Task: estimate the PBEsol result for Ca1 Cu1 Ge2 Zn1 (space group I-4m2, No. 119).
Answer: lowest zone-center optical phonon frequency (negative if imaginary) 49.23 cm^-1

Q: What does PBEsol give for ordered Cd0.5Hg0.5Se0.25S0.75 (space group C2, No. 5)?
A: The lowest zone-center optical phonon frequency (negative if imaginary) is 29.29 cm^-1.

Q: What does MACE-MPA-0 (machine-learned potential) give for CuAsS (space group P-3m1) (-2.4% biaxial strain in the (10-10) plane)?
A: The lowest zone-center optical phonon frequency (negative if imaginary) is 42.21 cm^-1.

Q: What does HSE06 give for Mo1 Pd6 Zn1 (space group P4/mmm, No. 123)?
A: The lowest zone-center optical phonon frequency (negative if imaginary) is 102.8 cm^-1.

Q: What does PET-OMat-S (machine-learned potential) give for ordered Cd0.8Hg0.2S (space group I-4m2, No. 119)?
A: The lowest zone-center optical phonon frequency (negative if imaginary) is 29.75 cm^-1, the directionally averaged lattice thermal conductivity κL at 300 K is 3.095 W m-1 K-1, the κph(300 K) perpendicular to the c axis is 3.752 W m-1 K-1 and the isotopically pure lattice thermal conductivity κ_pure at 300 K, averaged over x, y and z is 3.166 W m-1 K-1.

Task: estimate the PBEsol result for Al3AsSb2 (space group Imm2).
Answer: lowest zone-center optical phonon frequency (negative if imaginary) 62.92 cm^-1

Q: What does HSEsol give for Ti2FeIr2NiAl2 (space group P-4m2)?
A: The lowest zone-center optical phonon frequency (negative if imaginary) is 131.4 cm^-1.

Q: What does r²SCAN give for ordered In0.2Ga0.8P0.2As0.8 (space group R3m, No. 160) ((0001) plane strained biaxially by +1.5%)?
A: The lowest zone-center optical phonon frequency (negative if imaginary) is 40.30 cm^-1.

Task: estimate the r²SCAN result for Cd1 Pb1 Sb4 Sn2 (space group I-4, No. 82) (+1.6% (001) biaxial strain, out-of-plane dimension fixed).
Answer: lowest zone-center optical phonon frequency (negative if imaginary) 27.89 cm^-1

Task: estimate the PBEsol result for Al1 V2 (space group Cmcm, No. 63) (external pressure of 3 GPa).
Answer: lowest zone-center optical phonon frequency (negative if imaginary) 162.7 cm^-1

Q: What does LDA give for CdI2-type VI2 (space group P-3m1) (+3% uniaxial strain along [1-100], other dimensions held)?
A: The lowest zone-center optical phonon frequency (negative if imaginary) is 93.68 cm^-1.

Q: What does r²SCAN give for C4 Nb2 Si1 Ti1 (space group P3m1, No. 156)?
A: The lowest zone-center optical phonon frequency (negative if imaginary) is 87.73 cm^-1.

Q: What does PBEsol give for Al1 Nb1 O6 Pb2 (space group P4/mmm, No. 123)?
A: The lowest zone-center optical phonon frequency (negative if imaginary) is -92.77 cm^-1.

Task: estimate the r2SCAN+D3(BJ) result for Li2SiS3 (space group Cmc21) (at 6 GPa).
Answer: lowest zone-center optical phonon frequency (negative if imaginary) 84.25 cm^-1, average high-frequency dielectric constant 4.373 and direction-averaged n(0) 2.091

Q: What does r2SCAN+D3(BJ)-ATM give for K6 O1 Po2 (space group P-3m1, No. 164)?
A: The lowest zone-center optical phonon frequency (negative if imaginary) is 49.95 cm^-1, the average high-frequency dielectric constant is 4.037 and the direction-averaged n(0) is 2.009.

Task: estimate the LDA result for Al1 Ga1 O3 (space group P2_1/m, No. 11) (same cell size and shape as ScAlO3).
Answer: lowest zone-center optical phonon frequency (negative if imaginary) 105.3 cm^-1